DFT results

* EuYRh6B4 (Pmmm): r2SCAN meta-GGA cell volume V 158.3 Å³, number of atoms in the cell 12
* K3HoAc2Se6 (C2/m): r2SCAN+rVV10 cell volume (Z = 2) 768.7 Å³, volume per atom 32.03 Å³
* Li2HfN2 (R-3m): r2SCAN meta-GGA unit-cell volume (hexagonal axes) 301.5 Å³, number of formula units Z 6, volume per atom 10.05 Å³
* Mn2SSe (P4mm): rev-vdW-DF2 unit cell volume 69.53 Å³, number of atoms in the cell 4
* Li2CaTa2O7 (Pnma): r2SCAN meta-GGA unit cell volume (Z = 4) 546.2 Å³
* Sr2AuO2F (R-3m): PET-OMAD-S (machine-learned potential) cell volume (hexagonal axes) 338.3 Å³, number of atoms in the cell 18
* In4GaP3As2 (Cm): GFN1-xTB (tight binding) unit-cell volume 520.2 Å³, number of formula units Z 2, volume per atom 26.01 Å³
* RbPd3Tl (R-3m): r2SCAN meta-GGA volume of the unit cell (hexagonal axes, Z = 3) 464.8 Å³
* zirconium dodecaboride (Fm-3m): optB86b-vdW conventional cell volume (52 atoms) 405.6 Å³, volume per atom 7.800 Å³
* titanium dioxide(H): r2SCANh volume of the unit cell 305.0 Å³, number of formula units Z 8, volume per atom 12.71 Å³
* BaZn2As2 (P-3m1): r2SCAN-L unit cell volume 120.6 Å³, number of atoms in the cell 5
* Y2MgRu2 (P4/mbm): r2SCAN meta-GGA unit cell volume (10 atoms) 210.9 Å³, volume per atom 21.09 Å³
* Nb2CAs MAX phase: LAK unit cell volume (Z = 2) 117.8 Å³
* scandium aluminate (C2/m): SevenNet-l3i5 (machine-learned potential) unit cell volume 231.2 Å³, number of atoms in the cell 20, volume per atom 11.56 Å³
* magnesium metavanadate (C2/m): PBEsol+U unit cell volume 236.9 Å³, number of atoms in the cell 18
* Mg2ZnC3N6 (C2/m): r2SCAN meta-GGA volume of the conventional unit cell 258.5 Å³, number of formula units Z 2, volume per atom 10.77 Å³